Computed values

## intermetallic HfCuZn (space group #71)
DFT-r2SCAN results
energy above hull: 68 meV/atom
cohesive energy: 4.10 eV/atom
states at Fermi level: 0.70 per eV per atom
unenhanced Sommerfeld coefficient: 4.95 mJ/(mol K²)
density: 10.88 g/cm³
formation energy with spin-orbit coupling: -0.187 eV/atom

## La3Ni2Zn7 (space group R-3m)
DFT-r2SCAN results
energy above hull: 76 meV/atom
cohesive energy: 2.94 eV/atom
states at Fermi level: 0.46 per eV per atom
unenhanced Sommerfeld coefficient: 13.0 mJ/(mol K²)
density: 7.40 g/cm³

## intermetallic La₈RuIr₂Pd (space group #10)
DFT-r2SCAN results
energy above hull: 40 meV/atom
cohesive energy: 5.21 eV/atom
states at Fermi level: 0.87 per eV per atom
unenhanced Sommerfeld coefficient: 24.5 mJ/(mol K²)
density: 7.01 g/cm³
formation energy with spin-orbit coupling: -0.523 eV/atom

## strontium zinc germanide SrZn₄Ge₃ (space group #123)
DFT-r2SCAN results
energy above hull: 42 meV/atom
cohesive energy: 2.66 eV/atom
states at Fermi level: 0.21 per eV per atom
unenhanced Sommerfeld coefficient: 3.92 mJ/(mol K²)
density: 6.12 g/cm³

## palladium gallium germanide Pd₈GaGe₂ (space group #12)
DFT-r2SCAN results
energy above hull: 29 meV/atom
cohesive energy: 4.41 eV/atom
states at Fermi level: 0.40 per eV per atom
unenhanced Sommerfeld coefficient: 10.3 mJ/(mol K²)
density: 10.69 g/cm³

## intermetallic LaMg₂InSn (space group #63)
DFT-r2SCAN results
energy above hull: 101 meV/atom
cohesive energy: 3.03 eV/atom
states at Fermi level: 0.34 per eV per atom
unenhanced Sommerfeld coefficient: 4.05 mJ/(mol K²)
density: 5.31 g/cm³
formation energy with spin-orbit coupling: -0.428 eV/atom

## Pd3Au3Al (space group Cmmm)
DFT-r2SCAN results
energy above hull: 92 meV/atom
cohesive energy: 4.05 eV/atom
states at Fermi level: 0.27 per eV per atom
unenhanced Sommerfeld coefficient: 4.41 mJ/(mol K²)
density: 13.28 g/cm³
formation energy with spin-orbit coupling: -0.317 eV/atom

## titanium cobalt silicide Ti₃Co₂Si₃ (space group #63)
DFT-r2SCAN results
energy above hull: 37 meV/atom
cohesive energy: 5.42 eV/atom
states at Fermi level: 0.63 per eV per atom
unenhanced Sommerfeld coefficient: 11.76 mJ/(mol K²)
density: 5.33 g/cm³

## tantalum aluminum nitride Ta₃AlN (space group #63)
DFT-r2SCAN results
energy above hull: 74 meV/atom
cohesive energy: 7.14 eV/atom
states at Fermi level: 0.42 per eV per atom
unenhanced Sommerfeld coefficient: 5.00 mJ/(mol K²)
density: 13.44 g/cm³
formation energy with spin-orbit coupling: -0.697 eV/atom

## intermetallic Cu₂AgIn (space group #225)
DFT-r2SCAN results
energy above hull: 69 meV/atom
cohesive energy: 3.23 eV/atom
states at Fermi level: 0.25 per eV per atom
unenhanced Sommerfeld coefficient: 2.40 mJ/(mol K²)
density: 9.50 g/cm³

## intermetallic Fe₂NiIr (space group #47)
DFT-r2SCAN results
energy above hull: 73 meV/atom
cohesive energy: 5.37 eV/atom
states at Fermi level: 0.70 per eV per atom
unenhanced Sommerfeld coefficient: 6.64 mJ/(mol K²)
density: 12 g/cm³
formation energy with spin-orbit coupling: -0.090 eV/atom

## MgFeIr2 (space group Fm-3m)
DFT-r2SCAN results
energy above hull: 16 meV/atom
cohesive energy: 5.44 eV/atom
states at Fermi level: 0.32 per eV per atom
unenhanced Sommerfeld coefficient: 3.00 mJ/(mol K²)
density: 13.83 g/cm³
formation energy with spin-orbit coupling: -0.269 eV/atom

## intermetallic Sc₄Ga₃ (space group #148)
DFT-r2SCAN results
energy above hull: 76 meV/atom
cohesive energy: 4.10 eV/atom
states at Fermi level: 0.72 per eV per atom
unenhanced Sommerfeld coefficient: 11.83 mJ/(mol K²)
density: 4.74 g/cm³

## intermetallic SrPdPt₂Ga₂ (space group #164)
DFT-r2SCAN results
energy above hull: 48 meV/atom
cohesive energy: 4.68 eV/atom
states at Fermi level: 0.38 per eV per atom
unenhanced Sommerfeld coefficient: 5.40 mJ/(mol K²)
density: 10.41 g/cm³
formation energy with spin-orbit coupling: -0.830 eV/atom

## Sc4FeRh5 (space group P4/mmm)
DFT-r2SCAN results
energy above hull: 28 meV/atom
cohesive energy: 5.68 eV/atom
states at Fermi level: 0.33 per eV per atom
unenhanced Sommerfeld coefficient: 7.7 mJ/(mol K²)
density: 7.84 g/cm³

## intermetallic Pd₈Zn₂Bi (space group #12)
DFT-r2SCAN results
energy above hull: 25 meV/atom
cohesive energy: 3.79 eV/atom
states at Fermi level: 0.34 per eV per atom
unenhanced Sommerfeld coefficient: 8.8 mJ/(mol K²)
density: 11.61 g/cm³
formation energy with spin-orbit coupling: -0.312 eV/atom